DFT results

Q: What does r2SCAN+U+rVV10 give for trigonal RhMnCsCl₆ (No. 149)?
A: The total magnetic moment is 5.00 μB/formula unit.

Q: What does SOGGA give for cubic Pt₇Co (No. 225) (remark: doubtful)?
A: The magnetic moment per formula unit is 3.81 μB.

Task: estimate the r2SCAN+SOC result for orthorhombic NiMg₂O₃ (No. 71).
Answer: total magnetic moment per formula unit 0.00 μB

Task: estimate the r²SCAN result for RaSnWO6 (Pnma).
Answer: total magnetic moment 0.00 μB/formula unit

Task: estimate the PBEsol result for orthorhombic FeCu₂SiSe₄ (No. 42) (remark: not the ground state).
Answer: total magnetic moment 3.89 μB/formula unit

Task: estimate the r²SCAN result for monoclinic Mn₃Hf₂Si₄ (No. 14).
Answer: magnetic moment per formula unit 0.00 μB

Task: estimate the SCAN result for cubic Fe₄TaV (No. 216) (remark: doubtful: the cells may be in different spin or electronic states, so their differences needn't come from the stated change).
Answer: magnetic moment 9.54 μB per formula unit

Task: estimate the r2SCAN+rVV10 result for monoclinic Au₃V₂P₃ (No. 12).
Answer: net magnetic moment 0.00 μB per formula unit

Q: What does PBE give for tetragonal Sn₂Pt₁₃Ir₂Hf₃ (No. 99)?
A: The magnetic moment is 0.00 μB per formula unit.

Q: What does PBEsol give for tetragonal NpOSe (No. 129)?
A: The total magnetization is 3.00 μB per formula unit.

Task: estimate the r²SCAN result for hexagonal TiYSi₃ (No. 194).
Answer: net moment 0.00 μB/formula unit

Task: estimate the r²SCAN result for Cu2ZnSiSe4 (Pmn21).
Answer: magnetic moment per formula unit 0.00 μB

Task: estimate the PBE result for Mn6Pd6Ge5 (P-62m).
Answer: magnetic moment 21.8 μB/formula unit

Q: What does HLE17 give for rhombohedral WCu₂Br₆ (No. 148) (remark: doubtful: a missing or small moment may come from starting with too little spin, or none)?
A: The magnetic moment is 0.00 μB/formula unit.

Task: estimate the r2SCAN+rVV10 result for orthorhombic Nb₂RuO₇ (No. 52).
Answer: net magnetic moment 0.00 μB per formula unit

Q: What does r2SCAN+rVV10 give for monoclinic C₇H₆CoN₄ (No. 15)?
A: The net moment per formula unit is 0.00 μB.